* Pt8MoCrV2 (Fmmm): GAM (remark: not the ground state; doubtful) conventional cell volume (48 atoms) 719.8 Å³, volume per atom 14.99 Å³
* Ta4GeC3 (R-3m): r2SCAN volume of the conventional unit cell (hexagonal axes) 307.4 Å³, number of atoms in the cell 24, volume per atom 12.81 Å³
* MgTi2B6 (P6/mmm): PBEsol cell volume 77.90 Å³, number of formula units Z 1
* rock-salt MgS (Fm-3m): PET-OMAD-S (machine-learned potential) volume of the unit cell 138.8 Å³, number of atoms in the cell 8